RuCoS4 in P21/c
functional: DFT (r2SCAN)
average Co Bader charge: 0.75 e
average Ru Bader charge: 0.69 e
average S Bader charge: -0.36 e